Calculated properties

When ZrAgRbSeS2 (Cmcm) is calculated with r²SCAN, the unit-cell volume (Z = 4) is 610.8 Å³ and the volume per atom is 25.45 Å³.